Computed values

According to HISS, Ti<sub>2</sub>Mo<sub>2</sub>C<sub>3</sub> (space group C2/m, monoclinic) has a unit cell volume of 153.5 Å³ and a number of atoms in the cell of 14.